At the DFT (r2SCAN) level, BaCu2Sb2 (P4/nmm, No. 129) shows an average Bader volume of Ba of 25.9 Å^3, an average Bader volume of Cu of 16.6 Å^3 and an average Bader volume of Sb of 29.5 Å^3.